Simulation summary

r2SCAN+rVV10 run on RhPoBr (C2/m, No. 12) finished: volume of the unit cell = 310.3 Å³, number of atoms in the cell = 12
HSE06 run on Sc2Mn2SiGe (Pmn21) (remark: not the ground state) finished: volume of the unit cell = 214.1 Å³, number of formula units Z = 2
PBEsol run on cubic Laves phase LaIr2 finished: volume of the unit cell = 445.6 Å³, number of formula units Z = 8
PBE run on LiZrNbAg (Pmm2, No. 25) finished: volume of the unit cell (8 atoms) = 146.4 Å³
PBEsol run on MgAgAl4 (C2/m, No. 12) finished: volume of the unit cell = 204.9 Å³, number of formula units Z = 2
PBEsol run on FeNi2Ag (R-3m) finished: volume of the unit cell (hexagonal axes) = 147.5 Å³, number of atoms in the cell = 12, volume per atom = 12.29 Å³
r2SCAN+U run on Ac4Co3FeO12 (P-1) finished: volume of the unit cell = 241.8 Å³, number of atoms in the cell = 20
r2SCAN run on Ti3VAl2C2 (P3m1, No. 156) finished: volume of the unit cell (Z = 1) = 106.2 Å³, volume per atom = 13.28 Å³
r2SCAN run on PbLaO (P4/nmm, No. 129) finished: volume of the unit cell = 145.6 Å³, number of atoms in the cell = 6
WC run on ScZn3C2 (P6/mmm) finished: volume of the unit cell = 72.52 Å³, number of formula units Z = 1, volume per atom = 12.09 Å³
mBEEF run on TbAg2Si2 (I4/mmm, No. 139) finished: volume of the unit cell = 183.5 Å³, number of atoms in the cell = 10
r2SCAN run on HfTi2Pd (P4mm, No. 99) finished: volume of the unit cell = 69.64 Å³, number of formula units Z = 1
SevenNet-0 (machine-learned potential) run on Fe2Ir (Cmcm, No. 63) (remark: not the ground state) finished: volume of the unit cell = 145.9 Å³, number of atoms in the cell = 12, volume per atom = 12.15 Å³
r2SCAN-L run on Ag2AuIn (P4/mmm, No. 123) finished: volume of the unit cell (4 atoms) = 75.70 Å³
r2SCAN+SOC run on Ag2SnCl6 (R-3, No. 148) finished: volume of the unit cell (hexagonal axes) = 697.8 Å³, number of atoms in the cell = 27
PBEsol run on ThCr2Ge2 (I4/mmm, No. 139) finished: volume of the unit cell = 177.7 Å³, number of formula units Z = 2